Calculated properties

We ran GGA-PBEsol on Sc₃Ni₂Ga (space group P4/mmm) and found that its unit cell volume (6 atoms) is 97.32 Å³.

When HfZrGa2 (space group I-4m2) is calculated with r²SCAN, the cell volume is 301.0 Å³ and the number of atoms in the cell is 16.

When Ga₅Al₃N₇P (space group P3m1) is calculated with GGA-PBEsol, the volume of the conventional unit cell is 192.0 Å³ and the number of formula units Z is 1.

We ran r2SCAN+rVV10 on RaPtI6 (space group F-43m) and found that its cell volume V is 1334 Å³ and its number of formula units Z is 4.

We ran mBEEF on Ca₂LiGe₃Al₄ (space group P4̄m2) and found that its unit cell volume (Z = 1) is 200.5 Å³.

We ran SevenNet-l3i5 (machine-learned potential) on Ir₂Ni₁₀Cu₃Au (space group Pmmm) and found that its cell volume (16 atoms) is 191.0 Å³.

We ran r²SCAN on Sm4IrTl (space group F-43m) and found that its conventional cell volume is 2691 Å³ and its number of formula units Z is 16.

When rock-salt ZnTe (space group Fm-3m) is calculated with r²SCAN, the cell volume V (8 atoms) is 188.2 Å³ and the volume per atom is 23.52 Å³.

When Nb₆AlTe (space group P4/nmm) is calculated with r²SCAN, the unit-cell volume (16 atoms) is 308.3 Å³.

We ran r²SCAN on Li₂TcO₄ (space group I4̄2d) and found that its unit cell volume (28 atoms) is 338.8 Å³.

When Ta₃TiC₂Pb₂ (space group P3m1) is calculated with r2SCAN+SOC, the unit cell volume is 128.9 Å³ and the number of atoms in the cell is 8.

We ran GGA-PBEsol on Co₃Pt₂Si₅ (space group P4/mmm) and found that its unit cell volume is 119.0 Å³ and its number of formula units Z is 1.

We ran PET-OMAD-S (machine-learned potential) on GaB₂P₃ (space group I4̄m2) and found that its conventional cell volume is 168.4 Å³ and its number of atoms in the cell is 12.

When La2Ir3Pd4 (space group Fmmm) is calculated with r²SCAN, the unit cell volume is 670.1 Å³, the number of formula units Z is 4 and the volume per atom is 18.61 Å³.

We ran GGA-PBE on Si₅C₃SnGe (space group Cm) and found that its conventional cell volume (Z = 2) is 292.7 Å³.

When rock-salt caesium iodide is calculated with r2SCAN+rVV10, the volume of the conventional unit cell is 451.9 Å³ and the number of atoms in the cell is 8.

When C₂H₄As₄ (space group Cc) is calculated with rVV10, the cell volume (40 atoms) is 641.8 Å³.

When TaPt₈ (space group I4/mmm) is calculated with EAM (force field), the unit cell volume is 276.5 Å³ and the number of formula units Z is 2.

We ran EAM (force field) on Ag2CuAl3 (space group Pm) (remark: doubtful: it relaxed to a cell whose proportions differ from the given one's by over 8%) and found that its unit cell volume is 95.90 Å³ and its number of formula units Z is 1.

We ran r2SCAN, at 300 K with vibrations on antifluorite diberyllium boride (space group Fm3̄m) and found that its conventional cell volume (Z = 4) is 97.44 Å³.

We ran SevenNet-l3i5 (machine-learned potential) on Cd₄ZnSe₅ (space group R3̄m) and found that its unit cell volume (hexagonal axes) is 686.2 Å³ and its number of atoms in the cell is 30.

When MnNi2Al3 (space group P4/mmm) is calculated with SOGGA, the volume of the conventional unit cell (Z = 1) is 71.79 Å³.

When EuGe₂₆Si₂₆Se (space group R3m) is calculated with r²SCAN, the unit-cell volume (hexagonal axes) is 3520 Å³ and the number of atoms in the cell is 162.

We ran rev-vdW-DF2 on GeBi2Te4 (space group R-3m) and found that its cell volume V (hexagonal axes, 21 atoms) is 681.8 Å³.